{"compound": "Ni2Zn", "space_group": "C2/m, no. 12", "method": "r²SCAN", "magnetic moment per atom [μ_B/atom]": 0.20}